| Crystal | Space group | System | Theory | Remark | Result |
|---|---|---|---|---|---|
| CaSn2SrTe4 | P2/m | CB electrons | HSE06 with spin–orbit coupling | - | 300 K Seebeck coefficient when doped to 1e+18 carriers per cubic centimeter -344 μV/K; 300 K Seebeck coefficient when doped to 1e+19 carriers per cubic centimeter -166 μV/K; 300 K Seebeck coefficient when doped to 1e+20 carriers per cubic centimeter -72 μV/K; 300 K Seebeck coefficient when doped to 1e+21 carriers per cubic centimeter -37 μV/K |
| I4KY | C2/m | - | r²SCAN+rVV10 | - | in-plane me* 0.68 mₑ; electron DOS mass mde 1.7 mₑ; effective conduction band density of states (300 K) 5.5e+19 cm^-3; splitting between the lowest and second-lowest conduction bands 1.09 eV; hole effective mass 1.3 mₑ; in-plane hole effective mass 1.0 mₑ |
| amorphous O66.67Hf33.33 | - | Fe replacing Hf | HSE06 | this method missed its lab check; a learned potential made the glass | SD of vertical charge transition level from E_VBM across defect sites (q: 0 → -1) 0.34 eV; SD of vertical charge transition level from E_VBM across defect sites (q: -1 → 0) 0.20 eV; SD of vertical charge transition level from E_VBM across defect sites (q: -1 → -2) 0.22 eV; SD of vertical charge transition level from E_VBM across defect sites (q: -2 → -1) 0.30 eV; SD of vertical charge transition level from E_VBM across defect sites (q: -3 → -2) 0.32 eV |
| Ag2Ba3Pd2Zn4 | P-3m1 | - | r2SCAN | - | imaginary dielectric function ε2 (interband only) at 0.5 eV 58; imaginary dielectric function ε2 (interband only) at 0.75 eV 32; imaginary dielectric function ε2 (interband only) at 1 eV 20; imaginary dielectric function ε2 (interband only) at 1.25 eV 20; imaginary dielectric function ε2 (interband only) at 1.5 eV 19; imaginary dielectric function ε2 (interband only) at 2 eV 13 |
| AlBaFO4Sr2 | I4/mcm | - | PBEsol, at the ground state's structure | - | estimated depth of the Ce³⁺ 5d level below the conduction band edge 1.11 eV |
| Al6Ni5Zn | Cmmm | - | r2SCAN | - | lightness (L*) 77; a* coordinate in CIELAB color space -3; CIE 1976 b* coordinate -2; colour coordinate C* (CIELAB) 4 |
| O5Sn2Zn | Cmcm | hole-type charge carriers | r²SCAN with spin–orbit coupling | - | 900 K Seebeck coefficient when doped to 1e+18 carriers per cubic centimeter 789 μV/K; 900 K Seebeck coefficient when doped to 1e+19 carriers per cubic centimeter 590 μV/K; 900 K Seebeck coefficient when doped to 1e+20 carriers per cubic centimeter 392 μV/K; 900 K Seebeck coefficient when doped to 1e+21 carriers per cubic centimeter 192 μV/K |
| cubic CaS(100) covered by orthorhombic NiGe(001) | - | - | r²SCAN+rVV10 with HSE06 band edges | this method failed a lab check: a barrier's change between two metals on one substrate | barrier height ΦBn 1.06 eV; barrier height ΦBp 2.34 eV |